At the r²SCAN level, NbAuAl [Cmcm] shows a net moment of 0.00 μB/formula unit.
According to LDA, uranium trialuminide [Pm-3m] (remark: not the ground state) has a net moment of 2.08 μB/formula unit.